Simulation summary

crystal; symmetry; method; ΔE_hull [meV/atom]; E_coh per atom [eV/atom]; density of states at the Fermi level [per eV per atom]; band-structure Sommerfeld coefficient γ_band [mJ/(mol K²)]; volumetric mass density [g/cm3]; formation energy per atom including spin-orbit coupling [eV/atom]
CoIr; #123; r2SCAN; 67; 5.86; 0.96; 4.54; 16.51; 0.058